First-principles data

Sr11Sb10 (strontium antimonide) (I4/mmm, tetragonal); r2SCAN+rVV10; Sb 5s orbital occupancy per atom 1.8; mean energy of the filled antimony 5s states measured from the Fermi level -8.62 eV; Sb 5p orbital occupancy per atom 4.5; mean energy of the filled antimony 5p states measured from the Fermi level -1.77 eV
SrGa4O7 (strontium gallium oxide) (C2/c, monoclinic), uniaxial strain ε = +0.8% along [001]; HSE06 (remark: without LO-TO splitting); highest-frequency Γ mode without LO–TO splitting 833 1/cm
LiDyGe (lithium dysprosium germanide) (P-62m, hexagonal); r2SCAN; ⟨V_Bader⟩(Li) 3.6 Å³; ⟨V_Bader⟩(Dy) 19.1 Å³; ⟨V_Bader⟩(Ge) 38.0 Å³
FeIr3 (P63/mmc), on the lattice of WIr3; PBEsol+DMFT; maximum PM-phase persistent d-shell moment 1.604 μ_B; largest instantaneous d-shell moment m_inst 2.353 μ_B; quasiparticle mass renormalisation 1.964
Na2RaP2 (sodium radium phosphide) (I4/mmm, tetragonal); r2SCAN+rVV10; electron DOS effective mass 0.72 m_e; conduction band effective density of states Nc at 300 K 1.5e+19 cm^-3; spacing of the two lowest CBs 0.33 eV; valence-band hole effective mass 0.63 m_e; hole DOS mass mdh 2.4 m_e; effective valence band density of states (300 K) 9e+19 cm^-3
amorphous La–Hf–O (18.2 at.% La, 18.2 at.% Hf and 63.6 at.% O), Ge_Hf, avg. over sites; r2SCAN (remark: the same calculation in HSE06 failed its lab check; a learned potential made the glass); (1+/0) CTL above the VBM 0.14 eV; (0/1-) CTL above the VBM 3.45 eV; (1-/2-) CTL above the VBM 2.02 eV; (0/2-) CTL above the VBM 2.74 eV
HfPdZn (Cmcm); r2SCAN; Bader partial charge averaged over Hf sites 1.68 e; Bader partial charge averaged over Pd sites -1.55 e; Bader partial charge averaged over Zn sites -0.14 e
SnBiTe3 (R-3); r2SCAN+D3(BJ) (remark: without LO-TO splitting); highest-frequency Γ mode without LO–TO splitting 212 1/cm
Rb2NaFeO3 (Cmme); r2SCAN+U; effective mass of electrons along the crystallographic a axis 0.72 m_e; c-axis electron effective mass 1.1 m_e; electron effective mass along [010] 2.2 m_e
Y2Sc3In3N8 (yttrium scandium indium nitride) (C2/m, monoclinic), Pb_Y, 1/4 substitution; PBEsol; substitution energy E_sub 6.39 eV
CrMn2B4 (chromium manganese boride) (Immm, orthorhombic); r2SCAN; D_calc 6.01 g cm⁻³
InSbTe3 (P21/m, monoclinic), temperature: 300; Boltzmann equation in r2SCAN+rVV10 (remark: without scattering by electrons); orientation-averaged phonon thermal conductivity at 300 K from r²SCAN Boltzmann transport calculations 1.20 W m⁻¹ K⁻¹; minimum principal component of κph(300 K) from the BTE at the r²SCAN level 0.51 W m⁻¹ K⁻¹; maximum-to-minimum directional phonon thermal conductivity ratio at 300 K from vdW-corrected r²SCAN 3.22
Hf2Ru3Al intermetallic (P4/mmm, tetragonal); r2SCAN; elastic stiffness constant C11 393 GPa; elastic stiffness constant C12 115 GPa; elastic stiffness constant C13 121 GPa; elastic stiffness constant C33 406 GPa; elastic stiffness constant C44 77.7 GPa; elastic stiffness constant C66 97.7 GPa
Ba2IrN2 (barium iridium nitride) (I4/mmm, tetragonal); r2SCAN; absorptive part of the interband relative permittivity at 3 eV 7.5; absorptive part of the interband relative permittivity at 5 eV 3.6
Ce4Pd10In21 intermetallic (C2/m, monoclinic); r2SCAN; theoretical energy band gap 0.00 eV
In2Mg4O8 (P21/c, monoclinic); r2SCAN; D_calc 5.13 g cm⁻³; energy above the lowest-energy combination of other phases 94 meV/atom; atomization energy per atom 4.72 eV/atom
MgCuZn2Se4 (magnesium copper zinc selenide) (I-42m, tetragonal); r2SCAN; volume 23.0 Å3/atom
Fe2Pd2Pt5 intermetallic (C2/m, monoclinic); r2SCAN; site-projected magnetic moment of Fe 3.47 μ_B; site-projected magnetic moment of Pd 0.33 μ_B
alpha-Si3Ta5; r2SCAN; elastic stiffness constant C11 437 GPa; elastic stiffness constant C12 148 GPa; elastic stiffness constant C13 123 GPa; elastic stiffness constant C33 372 GPa; elastic stiffness constant C44 100 GPa; elastic stiffness constant C66 150 GPa
CuNa2O12P4 (C2/c, monoclinic); r2SCAN; minimum P–O interatomic distance 1.48 Å; minimum Cu–O interatomic distance 1.94 Å; minimum Na–O interatomic distance 2.27 Å
Sc6GaTe2 (scandium gallium telluride) (P-62m, hexagonal); r2SCAN; compression modulus 74 GPa
C10H12O8 (P-1, triclinic), under 3 GPa pressure; MGGAC; theoretical energy band gap 3.52 eV
rhombohedral Ti8C5(01-12)/orthorhombic DyCl3(001) Schottky contact; r2SCAN+rVV10 with HSE06 band edges (remark: this method failed a lab check: a barrier's change between two metals on one substrate; 4f levels left out); electron injection barrier 0.595 eV; hole injection barrier 4.19 eV
SrGa2Si2 (strontium gallium silicide) (I4/mmm, tetragonal); r2SCAN; Ga 4s orbital occupancy per atom 1.3; mean energy of the filled gallium 4s states measured from the Fermi level -6.30 eV; Ga 4p orbital occupancy per atom 2.2; mean energy of the filled gallium 4p states measured from the Fermi level -4.07 eV; Si 3p orbital occupancy per atom 3.0; mean energy of the filled silicon 3p states measured from the Fermi level -4.01 eV